DFT results

With r²SCAN, we obtain for tetragonal Pd4In3Al (No. 123) a C_abs/V of a small sphere in water (400–700 nm) of 29 μm²/μm³ and a C_abs/V of a small sphere in water (700–1350 nm) of 3.7 μm²/μm³.
Calculations on orthorhombic Zr2WRu3Si3 (No. 38) (under biaxial strain of +3% in the (001) plane) with MACE-MPA-0 (machine-learned potential) yield a total energy per atom referenced to zero strain of 21.63 meV per atom and a direction-averaged in-plane stress σip (positive for tension) of 7.062 GPa.
Calculations on tetragonal Ca2Ti2O5Br2 (No. 139) with r2SCAN+rVV10 yield a theoretical density of 3.76 g/cm³, a formation energy with respect to competing phases of 19 meV per atom and a cohesive energy (E_coh) of 5.98 eV atom⁻¹.
Calculations on orthorhombic CdP2O6 (No. 61) with r2SCAN shifted to the HSE06 gap yield an a-axis refractive index at 589 nm of 1.64, a refractive index nb at 589 nm of 1.65 and a refractive index along the c axis at 589 nm of 1.63.
Calculations on K2Li2ThO4 (C2/m) with GGA-PBEsol yield a CBM effective mass of 0.56 m₀.
With rev-vdW-DF2, we obtain for monoclinic HfZrTi2Te8 (No. 10) (1/1 SL) a mean atomic volume of 28.1 Å³ per atom.
Calculations on monoclinic Ca8Y7Bi8AlSe32 (No. 8) with r²SCAN yield a magnetic moment of 0.00 μB per atom.
With Boltzmann equation in r2SCAN, we obtain for monoclinic NdMoO4 (No. 15) (remark: without scattering by spins) a κph anisotropy ratio (max/min, 300 K, r2SCAN-BTE) of 1.34, a lattice thermal conductivity along the least conductive direction at 300 K (BTE, r2SCAN) of 2.90 W/m·K and a κl,avg at T = 300 K (r²SCAN) of 3.34 W/m·K.
With r2SCAN+rVV10 with HSE06 band edges, we obtain for P-4m2 Ga2AsP(100) [zincblende (110)] on Pnma P2O5(100) an Ev(Ga2AsP) - Ev(P2O5) of 5.81 eV and an Ec(Ga2AsP) - Ec(P2O5) of -0.04 eV.
Calculations on trigonal Bi3TeCl7 (No. 156) with r2SCAN+rVV10 yield an energy above the ground-state hull of 47 meV per atom, a cohesive energy (E_coh) of 2.80 eV atom⁻¹, a theoretical density of 4.66 g/cm³ and a formation energy with SOC of -0.945 eV atom⁻¹.
Calculations on tetragonal MgSnBi2 (No. 122) with r²SCAN yield a theoretical density of 6.195 g/cm³, an average nearest-neighbour interatomic distance of 2.892 Å, a unit cell dimension a of 6.726 Å, a c of 13.30 Å and a mean Bi-site bond distance (CN = 4) of 2.901 Å.
Calculations on orthorhombic CaMgCu10 (No. 47) with r²SCAN yield an enthalpy of formation of -0.06 eV atom⁻¹.
Calculations on cubic Cs2SrMnBr6 (No. 225) with r²SCAN yield a mean atomic volume of 36.4 Å³ per atom.
Calculations on cubic Ca12Cu6In (No. 204) with r²SCAN yield a plasma energy ħω_p of 2.34 eV, an rms band velocity at the Fermi level of 2.88 ×10⁵ m/s and an electrical resistivity times electron MFP of 27.9 ×10⁻¹⁶ Ω m².
With LDA, we obtain for SiSn (R-3m) (-1% uniaxial strain along [0001]) (remark: doubtful) an avg. Fermi velocity vF of 4.496 10⁵ m/s.
Calculations on a neutral vacancy on the nitrogen sublattice (V(N)) in orthorhombic Ti3C2N (No. 71) (N-rich chemical potentials) with r²SCAN yield a defect formation energy without geometry optimisation of 3.56 eV and a change in total magnetic moment of 0.0 Bohr magnetons.